r²SCAN+U+rVV10 predicts that Fe₂Cs₃Cl₉ (P6₃/mmc) has a volume of the conventional unit cell (28 atoms) of 794.4 Å³ and a volume per atom of 28.37 Å³.

r²SCAN+rVV10 predicts that Ga₂LaP₃ (I-4m2) has a volume of the unit cell (12 atoms) of 296.6 Å³.

HSE06 gives ordered CdS₀.₂₅Te₀.₇₅ (P3m1) a unit-cell volume of 262.7 Å³ and a number of atoms in the cell of 8.

r²SCAN+rVV10 predicts that NbTeI₃ (P2/c) has a volume of the unit cell of 714.4 Å³ and a number of atoms in the cell of 20.

PET-MAD-S 1.6 (machine-learned potential) predicts that NbTaN (P-3m1) has a unit cell volume (Z = 2) of 81.11 Å³ and a volume per atom of 13.52 Å³.

PBE gives Ru₂Nb₄CN (P-3m1) a unit cell volume (Z = 1) of 111.3 Å³.

rev-vdW-DF2 predicts that SbTe4 (P21/m) has a volume of the conventional unit cell (Z = 2) of 323.9 Å³.

LDA+SOC gives AlB2-type Al₂Th a unit cell volume of 66.86 Å³ and a number of atoms in the cell of 3.

r²SCAN predicts that FeTbGe₂ (P2₁/m) has a volume of the conventional unit cell (8 atoms) of 146.2 Å³.

MACE-MPA-0 (machine-learned potential) predicts that LaYGa2O6 (I-42m) has a cell volume of 234.5 Å³ and a number of atoms in the cell of 20.

PBEsol gives caesium hexafluorogermanate (Fm-3m) a unit cell volume of 704.5 Å³ and a number of atoms in the cell of 36.

r²SCAN gives Sc2Pt3Cu4 (C2/m) a unit-cell volume of 262.1 Å³, a number of formula units Z of 2 and a volume per atom of 14.56 Å³.